DFT results

Within r2SCAN, CoFeNiPt in Pmmm, #47 is found to have a calculated band gap of 0.00 eV.
Within r2SCAN, Pt5SiY in P4/mmm, #123 is found to have a states at the Fermi level per eV per atom of its element (Y 4d) of 0.12, a states at the Fermi level per eV per atom of its element (Pt 5d) of 0.18 and a states at the Fermi level per eV per atom of its element (Si 3p) of 0.11.
A Sr-for-Hf substitution in baddeleyite-type HfO2 was studied in PBE0 (remark: the host may rearrange around Sr_Hf(+2); the host may rearrange around Sr_Hf(+1)), where its transition level above valence band (+2/+1) equals 0.76 eV.
Conduction-band electrons in H2O4U in Cmce, #64 was studied in r2SCAN with spin–orbit coupling (remark: The electrons are so heavy that they may hop rather than move in bands, which the calculation assumes), where its highest power factor over relaxation time (300 K) equals 9.9 ×10¹⁰ W/(m K² s), its highest power factor over relaxation time (600 K) equals 12 ×10¹⁰ W/(m K² s) and its highest power factor over relaxation time (900 K) equals 11 ×10¹⁰ W/(m K² s).
C16H10N4O4PbS2 in P2/c, #13 was studied in r2SCAN+rVV10, where its field gradient Vzz (Pb) equals -33.2 ×10²¹ V/m², its field gradient's asymmetry (Pb) equals 0.75, its field gradient Vzz (S) equals -18.3 ×10²¹ V/m², its field gradient's asymmetry (S) equals 0.92, its quadrupole coupling size (S) equals 30.7 MHz and its highest NQR line (S) equals 17.4 MHz.
Co7Li9O16 in P-1, #2 was studied in r2SCAN+U, where its Curie Weiss temperature equals -9.7 K.
Within r2SCAN+rVV10 with HSE06 band edges, an O-for-F substitution in BaF12Sb2 in P-1, #2 (site 2i at 0.13 0.46 0.85) (remark: further charges may be stable) is found to have an emission width at 300 K (hole capture at charge -1) of 0.77 eV.
Al3Fe4 in I4/mmm, #139 was studied in r2SCAN, where its shear modulus equals 75 GPa and its Young's modulus equals 192 GPa.
Au2Sc in I4/mmm, #139 was studied in optB88-vdW, where its volume equals 18.6 Å³ per atom.
Within r2SCAN+U, As2O8VYb in C2/m, #12 is found to have an energy of formation of -2.18 eV per atom.
monoclinic Nb2O6Sr was studied in r2SCAN, where its field gradient Vzz (Sr) equals 6.79 ×10²¹ V/m², its field gradient's asymmetry (Sr) equals 0.14, its quadrupole coupling size (Sr) equals 50.0 MHz and its highest NQR line (Sr) equals 8.33 MHz.
AuRbSSe in Pmc2_1, #26 was studied in r2SCAN+rVV10, where its mean electron mass equals 0.64 electron masses.
Within r2SCAN, Pt4Sr3Zn4 in Immm, #71 is found to have an elastic constant (C11) of 88.4 GPa, an elastic constant (C12) of 48.8 GPa, an elastic constant (C13) of 63.0 GPa, an elastic constant (C22) of 128 GPa, an elastic constant (C23) of 84.1 GPa and an elastic constant (C33) of 132 GPa.
ordered Na2InP0.5Sb0.5 in Amm2, #38 was studied in PBEsol, where its density of states within about 0.2 eV of the Fermi level equals 0.498 states/eV per atom.
Within r2SCAN, Al5La6Mg in Cmmm, #65 is found to have a volume of 28.3 Å³ per atom.
Cl3OOs in P4_2/mnm, #136 was studied in r2SCAN+rVV10 shifted to the HSE06 gap, where its refractive index at long wavelengths equals 3.09, its electronic permittivity equals 9.53, its birefringence at long wavelengths equals 1.468, its birefringence at 589 nm equals 9.445 and its onset of direct absorption at 1 per μm equals 1.38 eV.
Within r2SCAN+U shifted to the HSE06 gap, CoCrO4 in Pnma, #62 is found to have a calculated onset above band gap of 0.12 eV, an onset of direct absorption at 10 per μm of 2.94 eV, a direct absorption at 589 nm of 0.00 per μm and an efficiency of an ideal solar cell 0.5 μm thick by direct absorption of 11.0 %.
LuN3Zn3 in P6_3/mmc, #194 was studied in HSE06, where its energy of formation equals -0.52 eV per atom.
Conduction-band electrons in hexagonal MoTe2 was studied in r2SCAN with spin–orbit coupling (remark: The undoped crystal's own electrons and holes change the coefficient by 10 μV/K or more up to 10¹⁹ per cm³ at 900 K, and the second set's often at heavier doping and lower temperature too. Those values hang on the gap, and on giving electrons and holes the same relaxation time. r2SCAN usually makes a gap too narrow. HSE06 gives these bands a gap of 1.15 eV), where its Seebeck coefficient at 900 K (doping 1e+18 per cm³) equals -330 μV/K, its Seebeck coefficient at 900 K (doping 1e+19 per cm³) equals -526 μV/K, its Seebeck coefficient at 900 K (doping 1e+20 per cm³) equals -355 μV/K and its Seebeck coefficient at 900 K (doping 1e+21 per cm³) equals -169 μV/K.
Au12Cu5Sr2 in R-3m, #166 was studied in r2SCAN, where its states at Fermi level with spin-orbit coupling equals 0.29 per eV per atom.
Within DD-r2SCANH with spin-orbit coupling, colquiriite-type CaF6GaLi is found to have a calculated band gap of 13.06 eV.
Within HSE06 with spin–orbit coupling, conduction-band electrons in AlGaTe3 in Cc, #9 is found to have a Seebeck coefficient at 900 K (doping 1e+18 per cm³) of -550 μV/K, a Seebeck coefficient at 900 K (doping 1e+19 per cm³) of -355 μV/K, a Seebeck coefficient at 900 K (doping 1e+20 per cm³) of -180 μV/K and a Seebeck coefficient at 900 K (doping 1e+21 per cm³) of -86 μV/K.
A Se vacancy in 2H-MoSe2 (in the growth that favours it most) was studied in r2SCAN+rVV10 with HSE06 band edges (remark: The perfect crystal gains by a distortion that a defect or a carrier set off in another calculation, so it is probably unstable at 0 K, and these numbers are for the undistorted form), where its formation energy with Fermi level in mid gap equals 1.91 eV.
CsHO4S in P2_1/c, #14 was studied in r2SCAN, where its electron density of states mass equals 0.50 m_e, its effective density of conduction states at 300 K equals 8.8e+18 per cm³, its distance to the next conduction band equals 1.35 eV, its hole mass equals 41 m_e, its hole density of states mass equals 21 m_e and its effective density of valence states at 300 K equals 2.3e+21 per cm³.
Within r2SCAN+rVV10, C9H12N6OS in P-1, #2 is found to have a distance to the next valence band of 0.01 eV.
Within AM05, zinc-blende ClCu in F-43m, #216 is found to have an isotropic shear modulus of 12.6 GPa, an isotropic Young's modulus of 35.1 GPa, an isotropic Poisson's ratio of 0.397, an elastic constant C11 of 66.8 GPa, an elastic constant C12 of 52.1 GPa and an elastic constant C13 of 52.1 GPa. Measurements on it find a shear modulus of 8.78 GPa (zincblende, Hill average from single-crystal stiffnesses, ultrasonic pulse), a Young's modulus of 24.8 GPa, a Poisson's ratio of 0.396 (zincblende, Hill average from single-crystal stiffnesses, ultrasonic pulse), a C11 of 45.4 GPa (cubic, single crystal, 298 K) and a C12 of 36.3 GPa (sphalerite).
C6H4CaN2O5 in P21/c was studied in r2SCAN+rVV10, where its energy above hull equals 193 meV/atom, its cohesive energy equals 5.41 eV/atom and its density equals 1.95 g/cm³.
Within r2SCAN, B4HfHo in P6/mmm, #191 (remark: 4f moments left out) is found to have a net moment of 0.00 μB per atom.
Within r2SCAN+rVV10 shifted to the HSE06 gap, S4SrY2 in Fd-3m, #227 is found to have an onset of direct absorption at 10 per μm of 4.05 eV, a direct absorption at 589 nm of 0.00 per μm and an efficiency of an ideal solar cell 0.5 μm thick by direct absorption of 0.4 %.
Ba3Ge2NiO8 in P-3m1, #164 was studied in r2SCAN+U, where its shear modulus equals 51.2 GPa, its Young's modulus equals 131 GPa, its Poisson ratio equals 0.28, its density equals 5.93 g/cm³, its hydrostatic bulk modulus equals 97.5 GPa and its universal anisotropy index equals 0.55.
Within r2SCAN, the BiGeO6Rh (10-12) surface in P-31c, #163 (terminated by 2 O over 2 O and RhGe) is found to have a tensile surface stress averaged over directions of -0.3 N/m.
Within r2SCAN+rVV10, the Pm-3m SrMg (100)/Fm-3m Pt (100) interface is found to have a work of separation of 4.28 J/m², a shortest distance across of 2.55 Å and a contact potential of -2.44 eV.